We ran DFT-r2SCAN on Li4Ni3O9Ti2 [C2/m, No. 12] and found that its shear modulus is 99 GPa and its Young's modulus is 246 GPa.
When Ga2SeS [P-3m1] is calculated with r2SCAN+D3, the exfoliation energy is 16.8 meV/Å².
When Ba4Ag2Ga [R-3m] is calculated with DFT-r2SCAN, the elastic constant (C11) is 36.2 GPa, the elastic constant (C12) is 12.8 GPa, the elastic constant (C13) is 11.8 GPa, the elastic constant (C33) is 35.5 GPa, the elastic constant (C44) is 12.7 GPa and the elastic constant (C14) is 2.7 GPa.
When ω-titanium(10-10) surface (top layer a half-occupied layer of Ti, then Ti) is calculated with DFT-r2SCAN, the surface energy is 2.45 J/m2. In the lab, Ti (phase not stated) shows a mean surface energy of 1.7 J/m² (high temperature, printed temperature unit doubtful).
When Sr2ZnAsN [P21/m] is calculated with r2SCAN with spin–orbit coupling (remark: The undoped crystal's own electrons and holes change the coefficient by 10 μV/K or more up to 10¹⁸ per cm³ at 900 K, and the second set's often at heavier doping and lower temperature too. Those values hang on the gap, and on giving electrons and holes the same relaxation time. r2SCAN usually makes a gap too narrow), the undoped Seebeck coefficient (600 K) is 475 μV/K and the undoped Seebeck coefficient (900 K) is 331 μV/K.
When CdSe (cadmium(II) selenide) [P6_3/m, No. 176] (calculated at 300 K) is calculated with r2SCAN+rVV10, the cubic forces at classical thermal displacements percent of harmonic is 25, the four phonon percent of heat carrying phonons scattering is 34 and the tunnelling percent of conductivity is 12.
We ran r2SCAN+rVV10 on AgInSnTe4 [I-4, No. 82] and found that its distance to the next valence band is 0.00 eV.
We ran SevenNet-0 (machine-learned potential) on GeNiZr [Pnma, No. 62] and found that its volume is 15.9 Å³/atom.